At the r2SCAN level, LiMn31Si8B12 (space group Pm) shows a unit cell volume of 566.3 Å³ and a number of atoms in the cell of 52.